DFT results

With r²SCAN, we obtain for Ta2MnMg3N6 (space group C2/m, No. 12) a Fermi-level density of states g(EF) in the presence of SOC of 0.10 per eV per atom and a cohesive energy per atom with spin-orbit coupling (SOC) of 5.51 eV per atom.
With r²SCAN, we obtain for Ru4Zr3Sb (space group R-3m, No. 166) a Fermi-level density of states g(EF) in the presence of SOC of 0.58 per eV per atom.
With r²SCAN+U, we obtain for Ba3MnSb2O6 (space group P-3m1) a Fermi-level density of states g(EF) in the presence of SOC of 0.19 per eV per atom.
Calculations on Ti2Hf3As3 (space group P63/mcm, No. 193) with r²SCAN yield a Fermi-level density of states g(EF) in the presence of SOC of 0.80 per eV per atom.
With r²SCAN, we obtain for NiHf3C (space group Cmcm, No. 63) a Fermi-level density of states g(EF) in the presence of SOC of 0.62 per eV per atom and a cohesive energy per atom with spin-orbit coupling (SOC) of 6.71 eV per atom.
With r²SCAN+rVV10, we obtain for SnHgCu2Te3Se (space group Cm, No. 8) a Fermi-level density of states g(EF) in the presence of SOC of 0.02 per eV per atom.
Calculations on Y6Si2BiSe3 (space group C2/m, No. 12) with r²SCAN+rVV10 yield a Fermi-level density of states g(EF) in the presence of SOC of 0.19 per eV per atom.
With r²SCAN, we obtain for Ni4PdPt5 (space group Pmmm) a Fermi-level density of states g(EF) in the presence of SOC of 0.94 per eV per atom.
With r²SCAN, we obtain for IrRuScSi (space group F-43m, No. 216) a Fermi-level density of states g(EF) in the presence of SOC of 0.03 per eV per atom and a cohesive energy per atom with spin-orbit coupling (SOC) of 6.16 eV per atom.